formula & space group & method & unit cell volume (Z = 4) [Å³] & volume per atom [Å³] \\
\hline
MnPS4 & C2/m & r2SCAN+rVV10 & 494.0 & 20.59 \\